Calculated properties

LDA gives MnTe (space group Fm-3m, No. 225) a volume of the conventional unit cell of 164.2 Å³, a number of formula units Z of 4 and a volume per atom of 20.52 Å³.
PBEsol gives La2Pd4P3 (space group I-4m2) a unit cell volume (18 atoms) of 329.6 Å³.
r²SCAN+SOC predicts that ZnMgCa2N (space group P4/mmm, No. 123) has a unit cell volume (5 atoms) of 102.0 Å³.
MACE-MPA-0 (machine-learned potential) gives TiSi2 (space group P21/m, No. 11) a volume of the conventional unit cell (6 atoms) of 85.84 Å³.
BLYP gives chalcopyrite ZnSiP2 a unit-cell volume (Z = 4) of 324.2 Å³.
rev-vdW-DF2 gives AlGaNSb (space group Pmn21, No. 31) (remark: doubtful: the cell's symmetry or starting geometry may have kept it from a lower structure) a volume of the conventional unit cell of 148.6 Å³ and a number of formula units Z of 2.
r2SCAN predicts that stannite HgCu2SiTe4 has a cell volume V of 448.0 Å³, a number of formula units Z of 2 and a volume per atom of 28.00 Å³.
MACE-MPA-0 (machine-learned potential) gives WTiHfC2 (space group R3m, No. 160) a unit-cell volume (hexagonal axes, Z = 3) of 186.7 Å³.
HSE06 predicts that La2Ni2O7 (space group Fd-3m) has a cell volume (Z = 8) of 1050 Å³.
r²SCAN+rVV10 predicts that In5CuO8 (space group F-43m, No. 216) has a unit cell volume (Z = 4) of 739.2 Å³.
r2SCAN gives Ti5Zr3N8 (space group R-3m, No. 166) a unit cell volume (hexagonal axes) of 503.0 Å³ and a number of formula units Z of 3.
r²SCAN+D3(BJ) predicts that Sb2S (space group P4/nmm) has a cell volume (Z = 2) of 157.2 Å³.
PET-OMAD-S (machine-learned potential) predicts that body-centered tetragonal In (remark: doubtful: it relaxed to a cell whose proportions differ from the given one's by over 8%) has a volume of the unit cell of 51.19 Å³ and a number of atoms in the cell of 2.
rVV10 gives Pt3S4Se2 (space group C2/m, No. 12) a unit-cell volume of 362.9 Å³ and a number of atoms in the cell of 18.
r2SCAN predicts that Pd5Mg2Y (space group I4/mmm, No. 139) has a unit cell volume (16 atoms) of 263.0 Å³ and a volume per atom of 16.44 Å³.
GFN1-xTB (tight binding) gives SnSi3Ge4 (space group I212121, No. 24) a volume of the conventional unit cell of 770.9 Å³ and a number of atoms in the cell of 32.